A dilute Hf dopant in C11b MoSi2 was studied in r2SCAN (remark: it replaces Mo), where its ΔH_sol at saturation equals 1.65 eV and its solute-induced volume change equals 7.0 Å³ per solute atom.